Formula, Symmetry, Method, Result
LiFeAlH6, "R3, #146", r²SCAN, shear modulus 47 GPa; Young's modulus 109 GPa
Ca2MgWN4, "Pmn2_1, #31", r²SCAN, hole mass (harmonic mean over directions) 2.175 m_e